Calculated properties

## CdPt5Pd2 (space group I4/mmm)
r2SCAN+D3(BJ) results
unit cell volume (Z = 2): 244.9 Å³

## MnBe12 (space group I4/mmm)
DFT-r2SCAN results
unit cell volume (26 atoms): 214.0 Å³

## Nb (space group Fddd)
MEAM (force field) results
remark: doubtful: it relaxed to a cell whose proportions differ from the given one's by over 8%
unit cell volume (8 atoms): 144.2 Å³
volume per atom: 18.03 Å³

## YCuS2 (space group P3m1)
DFT-r2SCAN results
unit cell volume: 81.00 Å³
number of atoms in the cell: 4

## AsP (space group P-3m1)
rVV10 results
unit cell volume: 95.21 Å³
number of atoms in the cell: 4
volume per atom: 23.80 Å³

## In2GaP3 (space group P3m1)
DFT-PBEsol results
unit cell volume (6 atoms): 141.6 Å³

## α-NaOH (space group Cmcm)
r2SCAN+D3 results
unit cell volume (12 atoms): 121.1 Å³
volume per atom: 10.09 Å³

## Mg2HgZn5Se8 (space group P3m1)
r2SCAN+rVV10 results
unit cell volume: 384.9 Å³
number of formula units Z: 1
volume per atom: 24.06 Å³